[r²SCAN+rVV10] Tl2HgO2 (C2/m): cell volume V (10 atoms) = 213.8 Å³
[PBE] Ba2BiSbO6 (R-3): cell volume V (hexagonal axes, Z = 3) = 485.0 Å³, volume per atom = 16.17 Å³